Computed values

crystal	space group	theory	remark	undoped thermopower at 300 K with ∇T along a [uV/K]	undoped thermopower at 600 K with ∇T along a [uV/K]	undoped thermopower at 900 K with ∇T along a [uV/K]	Seebeck coefficient along b at zero doping and T = 300 K [uV/K]	Seebeck coefficient along b at zero doping and T = 600 K [uV/K]	Seebeck coefficient along b at zero doping and T = 900 K [uV/K]
As2Fe	Pnnm, orthorhombic	r2SCAN+SOC	The undoped crystal's own electrons and holes change the coefficient by 10 μV/K or more up to 10¹⁹ per cm³ at 600 K and up to 10²⁰ at 900 K, and the second set's often at heavier doping and lower temperature too. Those values, of which some even have their sign reversed, hang on the gap, and on giving electrons and holes the same relaxation time. r2SCAN usually makes a gap too narrow. HSE06 gives these bands a gap of 1.29 eV	-114	-91	-95	89	71	43